DFT results

r2SCAN+SOC run on NiPt3 (No. 12) finished: magnetic hardness parameter = 3.35, bound on the energy product = 27 kJ/m³, spin magnetisation = 0.37 T
r2SCAN+SOC run on La2MnSi (No. 38) finished: magnetic hardness parameter = 1.11, bound on the energy product = 20 kJ/m³, spin magnetisation = 0.32 T
r2SCAN+SOC run on FeNi6Sn (P-6m2) finished: magnetic hardness parameter = 1.39, bound on the energy product = 115 kJ/m³, spin magnetisation = 0.76 T
r2SCAN+SOC run on Ta6WFe5 (Cmmm) finished: magnetic hardness parameter = 3.64, bound on the energy product = 17 kJ/m³, spin magnetisation = 0.29 T